- Cd2Hg2S3Te (Pc, No. 7): PET-OMat-S (machine-learned potential) unit-cell volume (16 atoms) 461.6 Å³